Q: What does DFT-r2SCAN give for ordered Ti3Ga1.5Al0.5 (No. 11)?
A: The magnetic moment is 0.0 μB/atom.